Calculated properties

| Crystal | Symmetry | Theory | Remark | Result |
|---|---|---|---|---|
| ScCu2In3 | P6/mmm | MS-B86bl | - | unit-cell volume 119.3 Å³; number of atoms in the cell 6 |
| CdZn2S3 | Cmc21 | GGA-PBEsol | - | cell volume V 502.1 Å³; number of formula units Z 4 |
| In3Al2As3P2 | R3m | r2SCAN meta-GGA | - | unit cell volume (hexagonal axes) 753.0 Å³; number of formula units Z 3 |
| InBP2 | R3m | PBE+D3 | - | volume of the conventional unit cell (hexagonal axes) 219.3 Å³; number of atoms in the cell 12 |
| Nb2Mo3 | R-3m | HSEsol | - | unit cell volume (hexagonal axes) 239.5 Å³; number of formula units Z 3 |
| PtLi3Sn4 | P2/m | PET-OMAD-S (machine-learned potential) | doubtful: it relaxed to a cell whose proportions differ from the given one's by over 8% | unit-cell volume 164.8 Å³; number of formula units Z 1 |
| Rh5Sn3 | Cmmm | r2SCAN meta-GGA | - | conventional cell volume (Z = 2) 255.5 Å³; volume per atom 15.97 Å³ |
| NbRu4Mo5 | P4/mmm | GAM | - | unit cell volume (Z = 1) 153.7 Å³ |
| Y2RuPd | Fm-3m | r2SCAN meta-GGA | - | unit cell volume 325.8 Å³; number of atoms in the cell 16 |
| TaPt4 | I4/m | r²SCAN-L | - | unit cell volume 159.2 Å³; number of formula units Z 2 |
| GeGaBiSe | P3m1 | rev-vdW-DF2 | - | unit cell volume (4 atoms) 112.8 Å³; volume per atom 28.20 Å³ |
| iron digermanide | I4/mcm | r2SCAN meta-GGA | - | cell volume (Z = 4) 171.8 Å³ |
| Na2Li | Cmcm | r2SCAN meta-GGA | - | unit cell volume (Z = 4) 386.1 Å³ |
| MgPtO2(OH)2 | C2/m | r2SCAN meta-GGA | - | unit cell volume 152.2 Å³; number of atoms in the cell 16 |
| AgNCO | Cmcm | r²SCAN+D3(BJ) | doubtful: it relaxed to a cell whose proportions differ from the given one's by over 8% | cell volume V (Z = 4) 235.0 Å³; volume per atom 14.69 Å³ |
| Ba2ZnBiSb | P21/m | r²SCAN+rVV10 | - | unit cell volume 366.3 Å³; number of formula units Z 2 |
| LaRh2In | P63/mmc | r2SCAN meta-GGA | - | cell volume 166.3 Å³; number of atoms in the cell 8 |
| L21 YPd2Sn | - | DFT-LDA | - | unit cell volume (Z = 4) 291.3 Å³ |
| SrPd7 | P63/mmc | r2SCAN meta-GGA | - | unit cell volume 263.4 Å³; number of formula units Z 2 |
| vacancy-ordered double perovskite cesium hexaiodoplatinate(IV) | - | BLYP | - | unit cell volume (36 atoms) 1770 Å³ |
| Zn4Te3Se | P-43m | vdW-DF-cx | - | unit cell volume 221.6 Å³; number of formula units Z 1 |
| WAlO4 | P21/c | PET-MAD-S 1.6 (machine-learned potential) | - | cell volume V (Z = 2) 121.7 Å³; volume per atom 10.14 Å³ |
| Mg3Sb2 | P213 | r²SCAN+rVV10 | - | volume of the conventional unit cell (20 atoms) 583.0 Å³; volume per atom 29.15 Å³ |
| hcp rhenium | P63/mmc | rev-vdW-DF2 | - | unit cell volume 29.56 Å³; number of atoms in the cell 2 |
| CaPu4O12 | C2/m | r2SCAN meta-GGA | - | volume of the unit cell 548.1 Å³; number of formula units Z 2 |
| ordered InSe0.75S0.25 | P3m1 | PBE+D3 | - | unit-cell volume (8 atoms) 236.4 Å³; volume per atom 29.55 Å³ |
| orthorhombic zinc silicon nitride | Pna21 | PET-OMat-S (machine-learned potential) | - | volume of the unit cell (Z = 4) 169.2 Å³; volume per atom 10.57 Å³ |
| chromous sulfide | Cccm | r²SCAN+rVV10 | - | unit cell volume 151.7 Å³; number of formula units Z 4; volume per atom 18.96 Å³ |
| Cs2Cu3Si3P6 | R32 | r2SCAN meta-GGA | - | volume of the conventional unit cell (hexagonal axes, 42 atoms) 853.0 Å³ |
| GdCo2Ni2B | Cmm2 | r2SCAN meta-GGA | - | volume of the conventional unit cell 295.2 Å³; number of atoms in the cell 24 |
| TiWAl2Co2 | Imm2 | PET-OMat-S (machine-learned potential) | - | volume of the unit cell 160.0 Å³; number of formula units Z 2 |
| Sr6ZnV2O12 | C2/m | PBE+U | - | cell volume V 582.5 Å³; number of formula units Z 2 |